Computed values

* Mg2Cd2TeSe3 [C2], at 300 K: r2SCAN+rVV10 frequency ω at which the normalized cumulative κL reaches 50% 27 cm-1, frequency ω at which the normalized cumulative κL reaches 90% 68 cm-1
* VOF2 [C2]: r2SCAN+U energy above the convex hull 21 meV/atom, mass per unit volume 3.49 g/cm3; vs experiment: VOF2 (phase not stated): density 3.396 g/cm³ (293 K, pycnometry)
* ZrV2O6 (zirconium vanadium oxide) [Cm]: r2SCAN+U bulk modulus B0 165 GPa
* F [R-3m]: mBEEF theoretical electronic band gap 3.80 eV
* ThCoGe (thorium cobalt germanide) [P4/nmm], (001) surface plane, ISPIN = 1: r2SCAN meta-GGA specific surface energy 0.64 J m⁻²
* MgPbSe2 [R3m]: MACE-MPA-0 (machine-learned potential) volume per atom 25.5 A^3/atom
* Fe2NiPt intermetallic [P4/mmm]: PBEsol+DMFT max. long-lived d moment (PM state) 2.325 Bohr magnetons, maximum equal-time d-shell moment 2.646 Bohr magnetons
* Y2Co4AlGe3 (yttrium cobalt aluminum germanide) [P-4m2]: r2SCAN meta-GGA maximum spin moment within an atomic sphere 1.30 Bohr magnetons
* K1 Li1 O7 P2 Zn1 [Pmc2_1], (110) surface plane, terminated by half a plane of K over 2 O: r2SCAN meta-GGA specific surface energy 0.54 J m⁻²
* K3MoF6 (potassium hexafluoromolybdate(III)) [Fm-3m], (331) surface plane: r2SCAN+U (remark: perhaps lowered by a distortion) specific surface energy 0.33 J m⁻²
* CaCdSn intermetallic [P-62m], (10-10) surface plane, terminated by half a plane of Cd over CaCdSn: r2SCAN meta-GGA vacuum work function 3.73 eV
* O1 S5 Si2 Sr2 [I4/mmm]: r2SCAN meta-GGA (remark: doubtful: the cell and its end members may not have kept one structure) mixing enthalpy with respect to Pm-3m SrSiO3 and Pm-3m SrSiS3 48.49 meV/atom